Compound, Symmetry, Functional, Unit cell volume [Å³], Number of formula units Z, Volume per atom [Å³]
Cd2Ba4AsP3, Cm, DFT-r2SCAN, 627.1, 2, 31.35